When tetragonal Sr$_2$TiNbO$_6$ (P4/mmm) is calculated with r2SCAN+U, the hydrostatic bulk modulus is 186 GPa.
We ran r2SCAN on AgPtF6 (P-1) and found that its hydrostatic bulk modulus is 32.9 GPa.
We ran r2SCAN on beta-Ba$_3$Y(BO$_3$)$_3$ and found that its hydrostatic bulk modulus is 75.8 GPa.
We ran r2SCAN on orthorhombic MgRuPtSn (Pmmm) and found that its hydrostatic bulk modulus is 164 GPa.